Computed values

With r2SCAN, we obtain for SrAuSi3 (I4mm) an electric field gradient V_zz at Sr of 2.03 ×10²¹ V/m², a Sr quadrupolar asymmetry parameter η_Q of 0.00, a magnitude of C_Q(Sr) of 15.0 MHz and a position of the highest-frequency peak in the strontium NQR spectrum of 2.49 MHz.
Calculations on Zr5Pb2B8 (R-3m) with r2SCAN yield a volume of 13.5 Å3/atom.
Calculations on C17H15NNiO5S (P-1) with HSE06 yield a calculated energy gap of 3.45 eV.
With r2SCAN+rVV10, we obtain for Zr4SiTe5 (C2/m) a stiffness matrix element C44 of 43.5 GPa, a stiffness matrix element C55 of 30.6 GPa, a stiffness matrix element C66 of 34.1 GPa, a stiffness matrix element C15 of 5.0 GPa, a stiffness matrix element C25 of -6.7 GPa and a stiffness matrix element C35 of -6.2 GPa.
Calculations on Sr2Ca2Zn (I4/mmm) with r2SCAN yield an energy of cohesion of 1.91 eV/atom and a theoretical density of 2.67 g/cm³.
Calculations on HfAgIn2 (P4/mmm) with r2SCAN yield an occupation n_5d per Hf atom of 3.2, an occupied Hf 5d band center relative to the Fermi level of -2.01 eV, an occupation n_4d per Ag atom of 9.8, an occupied Ag 4d band center relative to the Fermi level of -5.56 eV, an occupation n_5s per In atom of 1.1 and an occupied In 5s band center relative to the Fermi level of -6.46 eV.
With r2SCAN with HSE06 band edges, we obtain for the Si_P defect in defect zinc-blende Si3P4 (growth conditions most conducive to defect formation) a charge-state +3 formation energy (E_F at the VB maximum) of 1.80 eV, a charge-state +2 formation energy (E_F at the VB maximum) of 1.18 eV, a charge-state +1 formation energy (E_F at the VB maximum) of 0.82 eV, a charge-state 0 formation energy (E_F at the VB maximum) of 1.36 eV and a charge-state -1 formation energy (E_F at the VB maximum) of 2.62 eV.
With PET-MAD-S 1.6+D3(BJ) (machine-learned potential), we obtain for ZrSn2S3Se3 (P3m1) a minimum optical phonon frequency ω_min at the Γ point (imaginary modes negative) of 19.72 1/cm.
Calculations on AgReF6 (R-3) with r2SCAN (remark: the magnetic order is undecided) yield a total magnetic moment per atom of 0.25 μB per atom.
With r2SCAN+D3(BJ)-ATM+SOC, we obtain for Mg substituting for Ba in rhombohedral BaTiO3 (R3m) (1 in 9) (remark: doubtful: it includes the strain energy of another functional's geometry) a ΔE_sub of 2.91 eV.
With r2SCAN, we obtain for ScCo6P4 (P-6m2) a highest spin moment in any atom-centred sphere of 0.75 μB.
Calculations on ZrPtSSe3 (P3m1) (+1.5% biaxial strain in the (0001) plane) with r2SCAN+D3(BJ) yield a calculated direct gap E_g,dir of 0.782 eV.
With r2SCAN, we obtain for LaMgRu (P-62m) a real part of the relative permittivity at 633 nm of -7.0 and an imaginary part of the dielectric function at 633 nm of 29.
With r2SCAN, we obtain for Y2PdZn2 (C2/m) an optical absorption per unit volume of a small spherical particle in water between 400 and 700 nm of 29 μm²/μm³ and an optical absorption per unit volume of a small spherical particle in water between 700 and 1350 nm of 4.6 μm²/μm³.
Calculations on YRh4Sn3 (R-3m) with r2SCAN yield an Im ε_inter at ħω = 0.5 eV of 82, an Im ε_inter at ħω = 0.75 eV of 37, an Im ε_inter at ħω = 1 eV of 20, an Im ε_inter at ħω = 1.25 eV of 19, an Im ε_inter at ħω = 1.5 eV of 14 and an Im ε_inter at ħω = 2 eV of 14.
Calculations on Zr2Ru5SnSi2 (P4/mbm) with r2SCAN yield a NN Ru–Si separation of 2.34 Å, a NN Ru–Sn separation of 2.73 Å and a NN Zr–Si separation of 2.79 Å.
With r2SCAN shifted to the HSE06 gap, we obtain for PbLuAuS3 (Cmcm) a calculated offset of the absorption onset above the band gap of 0.64 eV, a photon energy at which the direct absorption coefficient reaches 10 μm⁻¹ of 2.66 eV, a coefficient of direct absorption for 589 nm light of 0.00 per μm and an ideal solar cell efficiency η (thickness L = 0.5 μm, direct absorption) of 10.9 %.
With r2SCAN, we obtain for Cs3AuO (P63/mmc) a total magnetic moment per atom of 0.00 μB per atom.
With r2SCAN, we obtain for Fe5CoGa2 (P-4m2) a volume of 12.0 Å3/atom.
Calculations on the Mn_Nb defect (site 2 of 4) in TiTaNb6 (Amm2) (1 of 24 replaced) with PBEsol yield a mean density of states in a window of roughly ±0.4 eV centred on E_F of 1.360 states/eV per atom.
Calculations on C17H15FO3S (P-1) with r2SCAN+rVV10 yield a NN C–H separation of 1.08 Å, a NN C–F separation of 1.34 Å, a NN C–O separation of 1.36 Å, a C–C nearest-neighbor distance of 1.37 Å and a NN O–S separation of 1.44 Å.
Calculations on the (0001) surface plane of Cr2AlC MAX phase (P6_3/mmc) with r2SCAN yield a surface energy per unit area of 2.44 J m⁻².
Calculations on Sc3Rh5 (Cmmm) with r2SCAN yield a mean atoms-in-molecules (AIM) basin volume for Sc of 9.7 Å^3 and a mean atoms-in-molecules (AIM) basin volume for Rh of 19.2 Å^3.
Calculations on Sc4SiC2Sb (P-6m2) with r2SCAN yield an electric field gradient V_zz at Si of -9.97 ×10²¹ V/m², a Si quadrupolar asymmetry parameter η_Q of 0.00, an electric field gradient V_zz at C of 0.45 ×10²¹ V/m², a C quadrupolar asymmetry parameter η_Q of 0.00, an electric field gradient V_zz at Sb of -36.6 ×10²¹ V/m² and a Sb quadrupolar asymmetry parameter η_Q of 0.00.